formula; space group; system; functional; remark; highest Γ-point phonon frequency [cm^-1]
Sc2GaAlN4; No. 82; -; PBEsol; without LO-TO splitting; 640
NbNiSi; I4/mmm; -; PBEsol; without LO-TO splitting; 409
AlB2-type TiB2; -; ε_biax = -1.2% in the (10-10) plane; HSEsol; without LO-TO splitting; 961
ScZr4In; No. 65; -; PET-MAD-S 1.6 (machine-learned potential); without LO-TO splitting; 193
Sr4IrO6; No. 167; -; PBEsol+U; without LO-TO splitting; 581
CdPdPtGe2; No. 119; -; PBEsol; without LO-TO splitting; 286
KRbIn2As2O; No. 8; +0.75% shear deformation between [010] and [100]; PBEsol; without LO-TO splitting; 563
ScGe; No. 63; +1.6% (001) biaxial strain, out-of-plane dimension fixed; PET-MAD-S 1.6 (machine-learned potential); without LO-TO splitting; 254
MgSc2SnN4; No. 25; -; PBEsol; without LO-TO splitting; 657
Sr3BiRhO6; No. 167; -; r2SCAN; without LO-TO splitting; 537
Ga6AlAs6Sb; No. 160; -; PET-OMat-S+D3(BJ) (machine-learned potential); without LO-TO splitting; 369
In3GaB2Sb6; P3m1; -; PBEsol; without LO-TO splitting; 561
ScGa2AlN4; No. 10; -; MACE-MPA-0 (machine-learned potential); without LO-TO splitting; 653
Mn6N; No. 162; ε_biax = +1.6% in the (0001) plane; PBEsol; without LO-TO splitting; 674
Ta3PtS4Te4; No. 160; -; MACE-MPA-0 (machine-learned potential); without LO-TO splitting; 345
Nd2NiO4; No. 138; -; r²SCAN+U; without LO-TO splitting; 705